DFT results

When a neutral W vacancy (site 4 of 4) in W2Se3Te (Pmm2) (supercell size: 24 atoms, reference: pure elements) is calculated with MACE-MPA-0 (machine-learned potential) (remark: doubtful: it includes the strain energy of another functional's geometry), the formation energy E_f is 2.01 eV.
When a neutral Nb vacancy in Ba3ScNb2O9 (P-3m1) (30-atom cell, from the pure elements) is calculated with optPBE-vdW (remark: doubtful: it includes the strain energy of another functional's geometry), the formation energy E_f is 11.71 eV.
When a neutral H interstitial in Ba2In7Al (P-4m2) (supercell size: 40 atoms, reference: pure elements) is calculated with MS-PBEl (remark: doubtful: it includes the strain energy of another functional's geometry), the formation energy E_f is 0.40 eV.
We ran DFT-PBEsol on a neutral O vacancy (next to 1 Mo and 1 Nb) in VNbMo2O10 (P4mm) (supercell size: 28 atoms, reference: pure elements) (remark: doubtful) and found that its formation energy E_f is 4.99 eV.